First-principles data

Calculations on Ta$_{7}$AuBa$_{8}$O$_{16}$N$_{8}$ (P4mm, No. 99) with r2SCAN yield a volume of the unit cell (Z = 1) of 566.8 Å³.
With SevenNet-0+D3(BJ) (machine-learned potential), we obtain for LaAgO2 (P2/c) a unit-cell volume of 145.2 Å³ and a number of atoms in the cell of 8.
Calculations on Sr2HfAlO6 (Fm-3m) with MACE-MPA-0 (machine-learned potential) yield a unit cell volume of 505.6 Å³ and a number of atoms in the cell of 40.
Calculations on Ca3SnBr8 (P3m1) with rev-vdW-DF2 yield a volume of the unit cell of 392.2 Å³, a number of formula units Z of 1 and a volume per atom of 32.69 Å³.
Calculations on buetschliite (K$_{2}$CaC$_{2}$O$_{6}$) with PBE yield a volume of the conventional unit cell (hexagonal axes, 33 atoms) of 476.2 Å³ and a volume per atom of 14.43 Å³.
Calculations on CuAuAgSbS$_{4}$ (P222, No. 16) with PBEsol yield a conventional cell volume (Z = 1) of 212.5 Å³.
With PET-MAD-S 1.6 (machine-learned potential), we obtain for W8Pd (I4/mmm) a unit cell volume of 286.2 Å³ and a number of atoms in the cell of 18.
With r2SCAN, we obtain for Al$_{3}$GaTe$_{6}$ (P1, No. 1) a conventional cell volume of 326.3 Å³ and a number of formula units Z of 1.